Q: What does r²SCAN+rVV10 give for Ra2CdAs2 (space group Pnma, No. 62)?
A: The mass per unit volume is 6.76 g/cc, the energy relative to competing phases is 12 meV per atom and the energy of cohesion is 3.18 eV/atom.

Task: estimate the DFT-r2SCAN result for LaPtAs (space group I41md).
Answer: mass per unit volume 9.95 g/cc, energy of cohesion 5.61 eV/atom and electronic DOS g(E_F) 0.415 per eV per atom

Task: estimate the r²SCAN+rVV10 result for CaIn2S4 (space group P-3m1, No. 164).
Answer: mass per unit volume 3.70 g/cc, energy relative to competing phases 50 meV per atom and energy of cohesion 4.04 eV/atom
When CaIn2S4 (spinel, Fd-3m) is measured, the density is 4.198 g/cm³ (X-ray density).

Q: What does r²SCAN+rVV10 give for BS (space group I4/m, No. 87)?
A: The mass per unit volume is 2.64 g/cc and the energy of cohesion is 5.14 eV/atom.

Task: estimate the DFT-r2SCAN result for LiNiGa2 (space group Fm-3m).
Answer: mass per unit volume 6.84 g/cc, energy relative to competing phases 16 meV per atom, energy of cohesion 3.36 eV/atom and electronic DOS g(E_F) 0.23 per eV per atom

Task: estimate the DFT-r2SCAN result for Li6TlGe (space group P4/mmm).
Answer: mass per unit volume 4.00 g/cc, energy relative to competing phases 19 meV per atom, energy of cohesion 2.23 eV/atom and electronic DOS g(E_F) 0.32 per eV per atom

Q: What does r²SCAN+U give for LiMnAsO4 (space group Pc)?
A: The mass per unit volume is 3.63 g/cc.

Q: What does DFT-r2SCAN give for As2Se3 (space group R-3m, No. 166)?
A: The mass per unit volume is 5.35 g/cc, the energy relative to competing phases is 63 meV per atom and the energy of cohesion is 2.74 eV/atom.
In the lab, As2Se3 (amorphous, glass) shows a density of 4.64 g/cm³. In the lab, As2Se3 (phase not stated) shows a cohesive energy of 2.93 eV per atom (heats of formation).

Task: estimate the vdW-DF-cx result for BiBr (space group C2/m).
Answer: mass per unit volume 7.07 g/cc and energy relative to competing phases 31 meV per atom

Q: What does DFT-PBE give for Li5Mo3Ir7 (space group P3m1, No. 156)?
A: The mass per unit volume is 12.86 g/cc, the energy relative to competing phases is 108 meV per atom, the energy of cohesion is 5.38 eV/atom and the electronic DOS g(E_F) is 0.85 per eV per atom.

Task: estimate the DFT-r2SCAN result for Tc2FeGe (space group Fm-3m, No. 225).
Answer: mass per unit volume 10.06 g/cc, energy relative to competing phases -5 meV per atom, energy of cohesion 5.37 eV/atom and electronic DOS g(E_F) 0.65 per eV per atom

Q: What does r²SCAN+rVV10 give for CuBeBr3 (space group Pmna, No. 53)?
A: The mass per unit volume is 4.21 g/cc, the energy relative to competing phases is 25 meV per atom and the energy of cohesion is 3.29 eV/atom.